## rubidium uranium osmium oxide (RbUOsO6) in Imma
r2SCAN shifted to the HSE06 gap results
refractive index at long wavelengths: 2.57
electronic permittivity: 6.58
refractive index at 589 nm: 3.96
birefringence at long wavelengths: 0.761
birefringence at 589 nm: 3.147
onset of direct absorption at 1 per μm: 1.94 eV

## RbLiTeS3 in Cmcm
r2SCAN+rVV10 results
energy above hull: 55 meV/atom
cohesive energy: 3.15 eV/atom
density: 3.63 g/cm³
formation energy with spin-orbit coupling: -0.783 eV/atom

## Ti4C3N in Pm-3m
DFT-r2SCAN results
mean linear thermal expansion (1000 K): 8.7 ppm/K
mean linear thermal expansion (1300 K): 8.8 ppm/K

## PbAt4O12 in P-1
DFT-r2SCAN results
field gradient Vzz (Pb): 21.3 ×10²¹ V/m²
field gradient's asymmetry (Pb): 0.93

## barium scandium sulfide (BaSc4S6) in Cmcm
DFT-r2SCAN results
interband ε2 (3 eV): 4.2
interband ε2 (5 eV): 6.3

## VIr3 in Pm-3m
DFT-r2SCAN results
density of states within about 0.2 eV of the Fermi level: 0.469 states/eV per atom
mean Fermi velocity: 5.293 10⁵ m/s

## titanium niobium carbide (Ti3NbC2) in R-3m
PBEsol+DMFT at 600 K with a fixed double counting, paramagnetic results
paramagnet's gap by DMFT: 0.0 eV
mass enhancement by DMFT: 1.14
electronic heat capacity coefficient γ by DMFT, per formula unit: 11.4 mJ/(mol K²)
largest instantaneous local moment along one axis by DMFT: 1.70 μB
paramagnet's largest lasting local moment along one axis by DMFT: 0.09 μB

## samarium copper germanide (Sm3Cu4Ge4) in Immm
DFT-r2SCAN results
phonon-limited resistivity at 300 K: 24.0 μΩ cm

## potassium indium chloride (KInCl3) in R3, Cd replacing In (site 1 of 2), on 1 of 8 sublattice sites
optB86b-vdW results
remark: doubtful: it includes the strain energy of another functional's geometry
substitution energy: 0.74 eV

## C10H16Li4N2O10 in P-1
r2SCAN+rVV10 and r2SCAN results
strongest infrared line: 3302 cm-1
strongest infrared line's intensity: 3618 km/mol
total infrared intensity: 16458 km/mol
highest polar longitudinal frequency: 3721 cm-1

## KAlSiO4 in I-4, biaxial ε_∥ = +1.2%, (110) plane
DFT-PBEsol results
lowest optical phonon at the zone centre (negative if imaginary): 76.95 cm⁻¹
mean electronic relative permittivity: 2.369
long-wavelength refractive index (mean over directions): 1.539
lab value: unstrained KAlSiO4 (kaliophilite): refractive index 1.532 (at 589 nm)

## strontium indium phosphide (SrIn2P2) in P63/mmc
G0W0@r2SCAN results
calculated excess of the least direct gap over the band gap by G0W0, before the exciton: 0.00 eV

## Ba3LaRuIrO9 in P63mc, temperature: 300 K
DFT-r2SCAN results
median free path (heat carriers): 2.8 nm
median speed (heat carriers): 1.8 km/s
median lifetime (heat carriers): 1.6 ps

## defect chalcopyrite mercury gallium selenide
DFT-HSE06 results
volume: 26.4 Å³/atom

## NaPbSI in R3m
r2SCAN shifted to the HSE06 gap with spin–orbit coupling results
calculated onset above band gap: 0.01 eV
onset of direct absorption at 10 per μm: 2.81 eV
direct absorption at 589 nm: 0.00 per μm
efficiency of an ideal solar cell 0.5 μm thick by direct absorption: 14.5 %

## corundum (aluminium oxide), Ge replacing Al paired with Mg replacing Al
DFT-HSE06 results
remark: some electrons of Ge_Al–Mg_Al(-4) may be the host's own
net spin moment (charge -4): 0 μB

## lithium tantalum oxide (Li7TaO6) in R3, Li interstitial
r2SCAN with HSE06 band edges results
remark: further charges may be stable
zero phonon line (hole capture at charge 0): 4.68 eV
relaxation energy (hole capture at charge 0): 1.19 eV
mean phonon energy (hole capture at charge 0): 85 meV
lower bound on the Huang Rhys factor (hole capture at charge 0): 13.9
classical barrier to nonradiative capture (hole capture at charge 0): 2.57 eV
emission peak if radiative (hole capture at charge 0): 3.49 eV

## bismuth magnesium telluride (Bi2MgTe4) in R-3m
DFT-HSE06 results
calculated band gap: 1.19 eV

## actinium cobalt iron oxide (Ac4Co3FeO12) in P-1
r2SCAN+U results
sizes of spin moments (with spin-orbit coupling, Fe): 3.86 μB
net spin moment (with spin-orbit coupling): 8.99 μB per formula unit

## MgH4C4O6 in C2/c, hole carriers
HSE06 with spin–orbit coupling results
remark: The holes are so heavy that they may hop rather than move in bands, which the calculation assumes
Seebeck coefficient at 900 K (doping 1e+18 per cm³): 800 μV/K
Seebeck coefficient at 900 K (doping 1e+19 per cm³): 602 μV/K
Seebeck coefficient at 900 K (doping 1e+20 per cm³): 403 μV/K
Seebeck coefficient at 900 K (doping 1e+21 per cm³): 201 μV/K

## KCe2Cl4F3 in Cmmm
DFT-HSE06 results
calculated least direct gap: 4.71 eV

## La12Y11GaO24(O2)12 in Cm
DFT-r2SCAN results
formation energy: -3.07 eV/atom

## intermetallic Sr2Au2Sn in Immm
r2SCAN, harmonic results
top of the phonon spectrum by r2SCAN: 145 cm⁻¹
lowest phonon among the waves that double the cell (negative if imaginary) by r2SCAN: 38 cm⁻¹
ratio of the lowest phonon gap's upper edge to its lower by r2SCAN (1 if there is no gap): 1.00

## calcium thorium phosphide (Ca2Th4P5) in P-3m1
DFT-r2SCAN results
ratio of the second-greatest to the greatest of the three principal plasma energies: 1
share of sunlight that a flat surface absorbs: 55 %
transmittance of daylight through a film 200 nm thick: 1 %
plasmonic quality −ε1/ε2 at 555 nm: 0.00
reflectance at 555 nm: 24 %
contrast of the reflectance between polarisations at 555 nm: 1 points

## monolayer GaSe on Nb(100)
r2SCAN+rVV10 results
remark: the sheet didn't stay whole
unrelaxed work of separation: 5.23 J/m²
spacing: 1.61 Å
work function of the contact: 3.68 eV
change of vacuum level on adding the sheet: 1.30 eV

## LaCuMgTe3 in P21/m
r2SCAN+rVV10 results
band centre from the valence band top (filled shells, Te 5s): -11.02 eV
electrons per atom (filled shells, Te 5p): 4.8
band centre from the valence band top (filled shells, Te 5p): -2.59 eV

## intermetallic Mg4Pt3Ag in R-3m
DFT-r2SCAN results
reflectance (450 nm): 67 %
reflectance (550 nm): 66 %
reflectance (633 nm): 69 %
reflectance (650 nm): 70 %

## cesium iron fluoride (CsFeF4) in Pmma
r2SCAN+U results
Neel temperature: 183 K
mean field temperature: 383 K
Curie Weiss temperature: -393 K
magnon bandwidth: 39 meV
fastest magnon speed: 17 km/s
slowest magnon speed: 2.8 km/s
lab value: CsFeF4 (P4/nmm): Néel temperature 160 K; CsFeF4 (α): Curie-Weiss temperature -390 K (high-temperature fit)

## CrTiSe4 in P2/m
r2SCAN+rVV10 results
states at the Fermi level: 0.37 per eV per atom

## C54 RuAl2, Zn replacing Ru, on 1 of 8 sublattice sites
DFT-HSE06 results
remark: doubtful: it includes the strain energy of another functional's geometry
substitution energy: 4.45 eV

## lanthanum lutetium indium oxide (LaLu6In5O18) in Cm
r2SCANh results
volume: 13.8 Å³/atom

## PtNi2Co3 in P4/mmm
r2SCAN+rVV10 results
volume: 11.5 Å³/atom